monoclinic LiO2 [P2_1/c, #14] | DFT-r2SCAN | bulk modulus K 36 GPa
hexagonal AgZnAl4 [P6_3/mmc, #194] | DFT-r2SCAN | bulk modulus K 94 GPa